At the r2SCAN level, IrLiO3 (#70) (remark: the magnetic order is undecided) shows a magnetic moment per formula unit of 2.0 μB.
At the r2SCAN level, Ba3MoN3 (#176) shows a magnetic moment per formula unit of 0.00 μB.
At the PBE+U level, Mn6Na3O13 (#12) (remark: another spin order may be lower) shows a magnetic moment per formula unit of 19.01 μB.
According to r2SCAN, FePd3Si2 (#11) (remark: the magnetic order is undecided) has a magnetic moment per formula unit of 0.00 μB.
At the r2SCAN level, O3Pb2 (#10) shows a magnetic moment per formula unit of 0.00 μB.
At the GAM level, Cu2LaO4 (#88) (remark: other calculations of this phase find no net moment) shows a magnetic moment per formula unit of 0.82 μB.
At the r2SCAN level, V3CoGaTe8 (R3m) (remark: doubtful: the cell's symmetry or starting geometry may have kept it from a lower structure; another spin order may be lower) shows a magnetic moment per formula unit of 5.08 μB.
According to PBE, Al3Ce2Os (#166) has a magnetic moment per formula unit of 0.00 μB.
According to r2SCAN, Li5(CN2)N (P3m1) has a magnetic moment per formula unit of 0.00 μB.
According to PBE, PtScSi (#189) has a magnetic moment per formula unit of 0.00 μB.
At the HSE06 level, Ba2FeMoSe6 (#87) (remark: doubtful; another spin order may be lower) shows a magnetic moment per formula unit of 2.03 μB.
According to r2SCAN, CsLiSe3Zn2 (#17) has a magnetic moment per formula unit of 0.00 μB.
At the HSEsol level, RbCd17Zn17InSe36 (P1) shows a magnetic moment per formula unit of 0.00 μB.
According to HSE06, Ba3RuO6 (C2/m) (remark: other calculations of this phase find no net moment) has a magnetic moment per formula unit of 2.0 μB.
At the r2SCAN level, BeIn2S4Si (#13) shows a magnetic moment per formula unit of 0.00 μB.
According to r2SCAN, 1T-S2Zr (#164) has a magnetic moment per formula unit of 0.00 μB.
According to r2SCAN, InNbS2 (#187) has a magnetic moment per formula unit of 0.00 μB.
At the r2SCAN level, Lu2CuAgPb2 (P3m1) shows a magnetic moment per formula unit of 0.00 μB.
At the MS2 level, AgCoCuIn (#156) (remark: another spin order may be lower) shows a magnetic moment per formula unit of 1.77 μB.
At the r2SCAN level, RbNiMn2O6 (Cm) shows a magnetic moment per formula unit of 0.00 μB.
According to PBE+U, AlCrNaO4 (#198) (remark: another spin order may be lower) has a magnetic moment per formula unit of 2.00 μB.
At the r2SCANh level, Bi2Ca3Te6 (#166) shows a magnetic moment per formula unit of 0.00 μB.
According to LDA, Mn4Fe2AlPb (I4/mmm) (remark: doubtful: it relaxed to a cell whose proportions differ from the given one's by over 8%; another spin order may be lower) has a magnetic moment per formula unit of 10.40 μB.
According to r2SCAN+rVV10, As2NaRu2 (#139) has a magnetic moment per formula unit of 0.00 μB.
According to r2SCAN, Co5Fe3 (#65) has a magnetic moment per formula unit of 18.23 μB.
According to BEEF-vdW, CMgNi3 (#221) has a magnetic moment per formula unit of 0.00 μB.
At the r2SCAN level, Hf2KN5OSr2Ti (#129) shows a magnetic moment per formula unit of 0.00 μB.
According to PW91, Cd3V (#139) (remark: another spin order may be lower) has a magnetic moment per formula unit of 3.49 μB.
According to r2SCAN+rVV10, Li7NdC2 (P4/mmm) (remark: 4f moments left out) has a magnetic moment per formula unit of 0.00 μB.
According to LDA, Co7Pb (#139) (remark: another spin order may be lower) has a magnetic moment per formula unit of 9.14 μB.
At the HSE06 level, Cr2La3N6 (#139) (remark: doubtful; other calculations of this phase find no net moment) shows a magnetic moment per formula unit of 2.91 μB.
At the revTPSS level, BiFe2NaO6 (#146) (remark: another spin order may be lower) shows a magnetic moment per formula unit of 7.24 μB.